DFT results

We ran r²SCAN with HSE06 band edges on a crystalline Ru3Cr gate on a-ZrO2, interfacial oxygen 4.5 nm⁻² (remark: a learned potential made the glass; doubtful) and found that its Φ_Bp is 3.18 eV.
We ran r²SCAN+rVV10 with HSE06 band edges on Pt(110)/Bi2In4S9(001) (remark: this method failed a lab check: a barrier's change between two metals on one substrate) and found that its Φ_Bp is 1.46 eV.